First-principles data

- tetragonal LaIr2Ge in I41/amd, tetragonal: MACE-MPA-0 (machine-learned potential) bulk modulus 140 GPa
- tetragonal ErB2C2 in P4/mbm, tetragonal: r2SCAN bulk modulus 192 GPa
- γ-CuBr: revPBE+D3 bulk modulus 52 GPa; vs expt.: bulk modulus = 39 GPa (zincblende)
- triclinic Mn5In3O12 in P1, triclinic: r²SCAN+U bulk modulus 174 GPa
- tetragonal Sr5ZnIn4 in P4/mmm, tetragonal: r2SCAN bulk modulus 30 GPa
- orthorhombic Zn2NF in Pna21, orthorhombic: r2SCAN bulk modulus 43 GPa
- tetragonal Sr2Pd4CuGa3 in P-4m2, tetragonal: r2SCAN bulk modulus 89 GPa
- V2Rh9Al in P4/mmm: r2SCAN bulk modulus 262 GPa
- hexagonal Sc2SbP in P63/mmc, hexagonal: r2SCAN bulk modulus 85 GPa
- tetragonal Hf2ZrSi2 in P4/mbm, tetragonal: r2SCAN bulk modulus 144 GPa
- KZn(HPO4)(H2PO4)·H2O in P-1: r2SCAN bulk modulus 29 GPa
- rhombohedral VCo3Se6 in R-3, rhombohedral: SevenNet-0 (machine-learned potential) bulk modulus 65 GPa